rhombohedral MgPb2Ge2S5 (space group R3m), fixed MgPb2Sn2S5 cell; PET-OMat-S (machine-learned potential); lowest optical phonon at the zone centre (negative if imaginary): -67.05 cm⁻¹
tetragonal MgTi2Mo (space group P4/mmm); DFT (PBEsol); lowest optical phonon at the zone centre (negative if imaginary): 129.5 cm⁻¹
Co4N (space group Pm-3m), -1% uniaxial strain along [111]; PET-OMat-S (machine-learned potential); lowest optical phonon at the zone centre (negative if imaginary): 103.3 cm⁻¹
SrMg2H6 (space group P-31m), -0.75% biaxial strain in the (11-20) plane; optPBE-vdW; lowest optical phonon at the zone centre (negative if imaginary): 112.5 cm⁻¹
tetragonal Zn2BC2 (space group I4/mmm); HSE12; lowest optical phonon at the zone centre (negative if imaginary): 132.8 cm⁻¹
tetragonal Ba4GeP (space group P4/mmm), [110]–[001] shear strain: +5.4%; DFT (PBEsol); lowest optical phonon at the zone centre (negative if imaginary): 32.08 cm⁻¹
monoclinic Nb5C2 (space group C2/c); PET-OMAD-S (machine-learned potential); lowest optical phonon at the zone centre (negative if imaginary): 74.33 cm⁻¹
trigonal Al6P2As3Sb (space group P3m1); r2SCAN meta-GGA; lowest optical phonon at the zone centre (negative if imaginary): 43.93 cm⁻¹; mean lattice thermal conductivity at 300 K: 35.65 W/(m K); lattice thermal conductivity across the c axis at 300 K: 44.69 W/(m K); mean lattice thermal conductivity at 300 K with a single isotope of each element: 35.89 W/(m K)
NaPbIrH6 (space group F-43m); LC-ωPBE; lowest optical phonon at the zone centre (negative if imaginary): 64.51 cm⁻¹
trigonal Cd3Be3Se4Te2 (space group P3m1); PET-MAD-S 1.6 (machine-learned potential); lowest optical phonon at the zone centre (negative if imaginary): 26.87 cm⁻¹
In2Al3GaAs4P2 (space group Cm); DFT (PBEsol); lowest optical phonon at the zone centre (negative if imaginary): 35.52 cm⁻¹
MgCd2Zn5S8 (space group P3m1); PET-OMat-S+D3(BJ) (machine-learned potential); lowest optical phonon at the zone centre (negative if imaginary): 24.38 cm⁻¹; mean lattice thermal conductivity at 300 K: 8.043 W/(m K); lattice thermal conductivity across the c axis at 300 K: 9.074 W/(m K); lattice thermal conductivity along the c axis at 300 K: 5.982 W/(m K); mean lattice thermal conductivity at 300 K with a single isotope of each element: 8.427 W/(m K)
tetragonal YBiO2I2 (space group P4mm); optB88-vdW; lowest optical phonon at the zone centre (negative if imaginary): 49.14 cm⁻¹
trigonal Ga2AlNAs2 (space group P3m1), fixed In2AlNAs2 cell; PET-OMAD-S (machine-learned potential); lowest optical phonon at the zone centre (negative if imaginary): 49.94 cm⁻¹
Sc2GeS (space group P63/mmc); HSE06 hybrid DFT; lowest optical phonon at the zone centre (negative if imaginary): 70.87 cm⁻¹
TaIr3Al2 (space group P4/mmm); DFT (PBEsol); lowest optical phonon at the zone centre (negative if imaginary): 90.97 cm⁻¹; resistivity from phonons at 300 K (in the basal plane): 5.646 μΩ cm; resistivity from phonons at 300 K (along c): 5.414 μΩ cm; electrons' mean free path at 300 K: 31.34 nm